r²SCAN with HSE06 band edges run on Sm2O2(CN2) (space group P-3m1), Sm self-interstitial (Sm_i), growth conditions giving the lowest defect formation energy (remark: further charges may be stable) finished: formation energy with Fermi level at valence band top (charge -3) = 18.64 eV
r²SCAN with spin–orbit coupling run on AgMg2AlSe4 (space group I-42m), hole-type charge carriers finished: Seebeck coefficient at 900 K (doping 1e+18 per cm³) = 824 μV/K, Seebeck coefficient at 900 K (doping 1e+19 per cm³) = 625 μV/K, Seebeck coefficient at 900 K (doping 1e+20 per cm³) = 427 μV/K, Seebeck coefficient at 900 K (doping 1e+21 per cm³) = 228 μV/K
r²SCAN+rVV10 run on C10H10Br8N2Sn (space group P-1) finished: bulk modulus = 14 GPa
r²SCAN+rVV10 run on LaZn5(11-21) [P6/mmm]/TaMoN(001) [P4/nmm] finished: work of separation = 1.77 J/m², shortest distance across = 2.14 Å, contact potential = 1.27 eV
r2SCAN meta-GGA run on Mg4ZrAg (space group P4/mmm) finished: absorption of a small sphere in water (400 to 700 nm) = 12 μm²/μm³, absorption of a small sphere in water (700 to 1350 nm) = 5.0 μm²/μm³
r²SCAN+rVV10 shifted to the HSE06 gap run on Ca4BiTe2I (space group I4/mmm) finished: calculated onset above band gap = 0.19 eV, onset of direct absorption at 10 per μm = 2.55 eV, direct absorption at 589 nm = 3.3 per μm, efficiency of an ideal solar cell 0.5 μm thick by direct absorption = 22.4 %
r²SCAN+U run on NaCa3MgFeSi4O14 (space group P1) finished: mean Bader basin volume (Na) = 9.4 Å³, mean Bader basin volume (Ca) = 12.3 Å³, mean Bader basin volume (Mg) = 4.9 Å³, mean Bader basin volume (Fe) = 9.2 Å³, mean Bader basin volume (Si) = 2.8 Å³, mean Bader basin volume (O) = 16.8 Å³
r²SCAN+rVV10 run on Sr2AuSb (111) (space group Fm-3m) (remark: may be polar) finished: surface energy = 0.74 J/m²
r²SCAN+rVV10 run on Na3NpO4(OH)2·6H2O (space group C2/c) finished: nearest neighbours (O–H) = 0.97 Å, nearest neighbours (Np–O) = 1.89 Å, nearest neighbours (Na–O) = 2.32 Å
r2SCAN meta-GGA run on PuP4O12 (space group P-1) finished: formation energy = -2.54 eV per atom
HSE06 hybrid DFT run on monoclinic HfO2 (space group P21/c), La on Hf's site next to Mg on Hf's site (remark: the host may rearrange around La_Hf–Mg_Hf(0)) finished: binding energy (positive if they attract) (La_Hf(0) + Mg_Hf(0) → La_Hf–Mg_Hf(0)) = 1.11 eV
SOGGA run on ordered MgIn0.8Ga0.2 (space group P4/mmm), neutral Ga vacancy (VGa), relative to the pure elements, supercell of 40 atoms (remark: doubtful: it includes the strain energy of another functional's geometry) finished: formation energy = 0.91 eV
r2SCAN meta-GGA run on RbGeIO6 (space group P312) finished: vibrational free energy (50 K) = 72 meV/atom, vibrational free energy (100 K) = 70 meV/atom, vibrational free energy (200 K) = 60 meV/atom, vibrational free energy (298 K) = 43 meV/atom, vibrational free energy (600 K) = -43 meV/atom, vibrational free energy (1000 K) = -211 meV/atom
r²SCAN with HSE06 band edges run on double perovskite Sr2MgMoO6 (space group I4/m), Sr vacancy (VSr), growth conditions giving the lowest defect formation energy (remark: further charges may be stable) finished: formation energy with Fermi level at valence band top (charge +2) = 2.37 eV, formation energy with Fermi level at valence band top (charge 0) = 4.41 eV, formation energy with Fermi level at valence band top (charge -1) = 5.00 eV, formation energy with Fermi level at valence band top (charge -2) = 6.06 eV
r²SCAN with HSE06 band edges run on fluorite ceria, cerium-site iron, at the chemical potential limit most favorable to the defect (remark: further charges may be stable) finished: formation energy with Fermi level at valence band top (charge -2) = 7.47 eV, formation energy with Fermi level at valence band top (charge -4) = 15.16 eV
r2SCAN meta-GGA run on Zr4Rh3Cu (space group Pmmm) finished: absorption of a small sphere in water (400 to 700 nm) = 20 μm²/μm³, absorption of a small sphere in water (700 to 1350 nm) = 4.6 μm²/μm³